Mn2Co3Al (Cmmm) | r2SCAN | magnetic moment 8.08 μB per formula unit
Ca8Zn2In (Imm2) | r2SCAN | magnetic moment per formula unit 1.00 μB